r²SCAN predicts that AlCuHf2 (space group P4/mmm, no. 123) has a n(Hf 5d) per atom summed over filled states of 3.2, an occupied Hf 5d band center relative to the Fermi level of -2.15 eV, a n(Cu 3d) per atom summed over filled states of 9.6, an occupied Cu 3d band center relative to the Fermi level of -3.55 eV, a n(Al 3p) per atom summed over filled states of 2.3 and an occupied Al 3p band center relative to the Fermi level of -3.09 eV.
r²SCAN gives Rh9Y2B6 (space group P6/mmm, no. 191) a n(Y 4d) per atom summed over filled states of 1.7, an occupied Y 4d band center relative to the Fermi level of -3.02 eV, a n(Rh 4d) per atom summed over filled states of 8.2, an occupied Rh 4d band center relative to the Fermi level of -3.37 eV, a n(B 2p) per atom summed over filled states of 2.4 and an occupied B 2p band center relative to the Fermi level of -4.60 eV.
r²SCAN gives Sc2NTe (space group R-3m, no. 166) a n(Sc 3d) per atom summed over filled states of 1.7, an occupied Sc 3d band center relative to the Fermi level of -2.83 eV, a n(N 2p) per atom summed over filled states of 4.3, an occupied N 2p band center relative to the Fermi level of -4.07 eV, a n(Te 5s) per atom summed over filled states of 1.7 and an occupied Te 5s band center relative to the Fermi level of -12.23 eV.
r2SCAN+rVV10 predicts that C12H14ClNO2S (space group P-1, no. 2) has a n(C 2p) per atom summed over filled states of 2.8, a band center ε_2p − E_VBM of occupied C states of -4.69 eV, a n(H 1s) per atom summed over filled states of 0.7, a band center ε_1s − E_VBM of occupied H states of -5.09 eV, a n(O 2p) per atom summed over filled states of 4.5 and a band center ε_2p − E_VBM of occupied O states of -3.70 eV.
r2SCAN+rVV10 gives HfAgNaTe3 (space group P21/m, no. 11) a n(Ag 4d) per atom summed over filled states of 9.8, a band center ε_4d − E_VBM of occupied Ag states of -4.85 eV, a n(Hf 5d) per atom summed over filled states of 2.8, a n(Te 5s) per atom summed over filled states of 1.8, a band center ε_5s − E_VBM of occupied Te states of -11.31 eV and a n(Te 5p) per atom summed over filled states of 4.6.
r²SCAN predicts that Co2Ge3 (space group C2/c, no. 15) has a n(Co 3d) per atom summed over filled states of 8.0, an occupied Co 3d band center relative to the Fermi level of -2.18 eV, a n(Ge 4s) per atom summed over filled states of 1.5, an occupied Ge 4s band center relative to the Fermi level of -8.83 eV, a n(Ge 4p) per atom summed over filled states of 2.6 and an occupied Ge 4p band center relative to the Fermi level of -3.88 eV.
r²SCAN predicts that Sc4Rh2PdGa (space group R-3m) has a n(Sc 3d) per atom summed over filled states of 1.8, an occupied Sc 3d band center relative to the Fermi level of -2.39 eV, a n(Rh 4d) per atom summed over filled states of 8.4, an occupied Rh 4d band center relative to the Fermi level of -2.69 eV, a n(Pd 4d) per atom summed over filled states of 9.3 and an occupied Pd 4d band center relative to the Fermi level of -3.86 eV.
r²SCAN predicts that Be2(BO3)I (space group R-3c) has a n(B 2p) per atom summed over filled states of 1.0, a band center ε_2p − E_VBM of occupied B states of -7.68 eV, a n(O 2p) per atom summed over filled states of 5.0, a band center ε_2p − E_VBM of occupied O states of -6.43 eV, a n(I 5p) per atom summed over filled states of 5.3 and a band center ε_5p − E_VBM of occupied I states of -1.21 eV.